Within HSE06+D3(BJ), C₂N₄O₄S₃ (space group C2/c) is found to have a volume of the conventional unit cell (52 atoms) of 796.1 Å³.
Within DFT (r2SCAN), ullmannite-type PdSbS (space group P213) is found to have a volume of the conventional unit cell of 243.4 Å³ and a number of formula units Z of 4.
Co₂Ni₂Cu (space group R-3m) was studied in DFT-PBEsol, where its volume of the conventional unit cell (hexagonal axes, 15 atoms) equals 158.6 Å³.
Within DFT-PBEsol, AuTe₂I (space group Pmma) is found to have a volume of the conventional unit cell of 239.0 Å³ and a number of atoms in the cell of 8.
Within DFT-PBEsol, In₂AlGaSe₆ (space group P1) is found to have a volume of the conventional unit cell of 265.0 Å³ and a number of formula units Z of 1.
Within PET-OMat-S (machine-learned potential), BaYbPBr (space group R3m) (remark: doubtful: it relaxed to a cell whose proportions differ from the given one's by over 8%) is found to have a volume of the conventional unit cell (hexagonal axes) of 352.7 Å³, a number of formula units Z of 3 and a volume per atom of 29.39 Å³.
Within HISS, Ba₂N₂Br (space group C2/c) is found to have a volume of the conventional unit cell (20 atoms) of 496.5 Å³.
Cs₂AgGaF₆ (space group C2/m) was studied in r²SCAN+rVV10, where its volume of the conventional unit cell equals 698.4 Å³, its number of formula units Z equals 4 and its volume per atom equals 17.46 Å³.